DFT results

CuHgInTe₃ (C222₁) (temperature: 300) was studied in r²SCAN, where its 4-phonon to total scattering rate ratio for heat-carrying modes (phonon BTE, r2SCAN, 300 K) equals 26.1 % and its cutoff MFP giving half of the total lattice thermal conductivity at 300 K by the BTE with the r2SCAN meta-GGA equals 36.9 nm.